{"compound": "MoCrSi4", "space_group": "C2/m", "method": "r2SCAN", "elastic shear modulus [GPa]": 191, "Young's modulus [GPa]": 441, "Poisson ratio": 0.16, "density [g/cc]": 5.75, "hydrostatic bulk modulus [GPa]": 214, "universal anisotropy factor AU": 0.16}
{"compound": "rhombohedral DyKS2", "space_group": "R-3m, No. 166", "system": "native K interstitial (K_{i})", "method": "r2SCAN+rVV10 with HSE06 band edges", "remark": "4f levels left out", "E(0/+) - E_VBM [eV]": 3.15, "E_CBM - E(0/+) [eV]": 0.06}
{"compound": "rhombohedral NbTaC2", "space_group": "R-3m, No. 166", "method": "r2SCAN", "incompressibility [GPa]": 325}
{"compound": "triclinic Mo5CrTbS8", "space_group": "P1, No. 1", "method": "r2SCAN", "incompressibility [GPa]": 72}
{"compound": "orthorhombic In2AuAg", "space_group": "Pmc21, No. 26", "system": "1:1 superlattice", "method": "r2SCAN+SOC", "remark": "doubtful: it includes the strain energy of another functional's geometry", "E_f [eV per atom]": -0.15}
{"compound": "trigonal Zr4Sb2AsP", "space_group": "P-3m1, No. 164", "system": "Mössbauer signal from 121Sb nuclei", "method": "r2SCAN", "isomer shift (IS) at the Sb site relative to InSb [mm/s]": 1.36, "e²qQ for Sb [mm/s]": 1.91, "zz component of the Sb electric-field-gradient tensor in its principal axis system [×10²¹ V/m²]": -4.35, "Sb quadrupolar asymmetry parameter ηQ": 0.00}
{"compound": "bilayer with GeI2 on top of BiITe", "method": "r2SCAN+rVV10", "interlayer binding energy [meV Å⁻²]": 10.54, "interface spacing [angstrom]": 3.723}
{"compound": "trigonal PdCaSeO6", "space_group": "P312, No. 149", "system": "absolute temperature 600 K", "method": "r2SCAN", "phonon frequency below which 50% of the heat is carried for a grain size of 100 nm [cm-1]": 107, "phonon frequency below which 90% of the heat is carried for a grain size of 100 nm [cm-1]": 251}
{"compound": "tetragonal BeSiSb2", "space_group": "I-42d, No. 122", "system": "(110) slab, Sb-terminated, with BeSi beneath, from the bulk band edges", "method": "r2SCAN+rVV10", "CBM depth below vacuum [eV]": 4.24}
{"compound": "monoclinic C6H10Br2Cl2CuN8", "space_group": "P21/c, No. 14", "method": "r2SCAN+rVV10", "E above hull [meV per atom]": 336, "atomization energy per atom [eV per atom]": 4.12, "density [g/cc]": 2.42}
{"compound": "orthorhombic TlCuSSe", "space_group": "I212121, No. 24", "method": "PBEsol", "VRH shear modulus G [GPa]": 20.69, "aggregate Young's modulus Y (VRH) [GPa]": 55.78, "νH": 0.348, "polycrystalline longitudinal elastic wave velocity vl [km/s]": 3.629, "speed of sound (shear waves, polycrystal) [km/s]": 1.754, "Debye temperature derived from elastic moduli [K]": 205.2}
{"compound": "γ′-Co3Ta", "system": "Hf on the Co site (Hf_{Co}), substituted fraction x = 1/24", "method": "SevenNet-0 (machine-learned potential)", "ΔE_sub [eV]": 0.46}
{"compound": "rhombohedral SnIr3Ca2", "space_group": "R-3m, No. 166", "method": "r2SCAN", "reflectance at a wavelength of 450 nm [%]": 55, "reflectance at a wavelength of 550 nm [%]": 66, "reflectance at a wavelength of 633 nm [%]": 71, "reflectance at a wavelength of 650 nm [%]": 71}
{"compound": "tetragonal Y3Si6N11", "space_group": "P4bm, No. 100", "method": "r2SCAN", "computed volume deformation potential of the minimum direct band gap [eV]": -1.71, "hydrostatic bulk modulus [GPa]": 153}
{"compound": "RuZnSn4", "space_group": "I4/mcm", "system": "Ag substituting for Ru, 1 in 4", "method": "SevenNet-0 (machine-learned potential)", "ΔE_sub [eV]": 1.00}
{"compound": "Zr2InSn", "space_group": "P4/mmm", "method": "PET-OMAD-S (machine-learned potential)", "lowest zone-center optical phonon frequency (negative if imaginary) [cm-1]": 86.11}